r2SCAN run on CsDySb2Te5 (space group #62) finished: formation energy = -0.8 eV per atom
r2SCAN run on Mn5Co (space group P4/mmm) finished: formation energy = -0.1 eV per atom
r2SCAN+rVV10 run on PuI2F4 (space group #2) finished: first-neighbor distance r(Pu–F) = 2.25 Å, closest I–I contact distance = 2.66 Å
r2SCAN+rVV10 run on CsPa2S5 (space group Immm) finished: Fermi-level DOS including spin-orbit effects = 0.70 per eV per atom
PET-OMat-S (machine-learned potential) run on Ba2AuBi (space group #225) finished: lowest optical phonon frequency at Γ (imaginary shown as negative) = 29.59 1/cm
r2SCAN run on Rb5InPb8 (space group #166) finished: electron DOS effective mass = 0.82 m_e, NC (300 K) = 1.9e+19 per cm³, gap to the next-higher conduction band = 0.07 eV, effective mass of holes = 0.21 m_e, DOS effective mass m*_DOS (holes) = 0.79 m_e, NV (300 K) = 1.8e+19 per cm³
r2SCAN run on La3Mg3Ir (space group #227) finished: La 5d orbital occupancy per atom = 2.3, mean energy of the filled lanthanum 5d states measured from the Fermi level = -1.76 eV, La 4f orbital occupancy per atom = 0.2, mean energy of the filled lanthanum 4f states measured from the Fermi level = -1.93 eV, Ir 5d orbital occupancy per atom = 7.9, mean energy of the filled iridium 5d states measured from the Fermi level = -2.97 eV
r2SCAN with HSE06 band edges run on half-Heusler hafnium nickel stannide (space group #216), H interstitial (H_i), in the growth that favours it most finished: defect formation energy E^f for a mid-gap Fermi level = 1.09 eV